First-principles data

Ba3Cu2O5, (010) film, ca. 8 Å thick, in the ordered crystal's own setting, outermost Ba sites occupied by Pb
functional: hybrid DFT (HSE06)
remark: doubtful
electron affinity χ: 3.3 eV

CsHS2O7 (space group P-1), (010) surface, 7.6 Å film
functional: HISS+SOC
surface electron affinity χ: 1.7 eV

Ge3SeS2 (space group P21/m), (001) surface, ending in S over Ge, from the bulk band edges
functional: r2SCAN+rVV10
surface electron affinity χ: 4.4 eV

Gd3NbO7 (space group Cmcm), (0 0 1)-oriented surface, Gd2O3-terminated, with 2 O beneath, from the bulk band edges
functional: DFT (r2SCAN)
surface electron affinity χ: 1.2 eV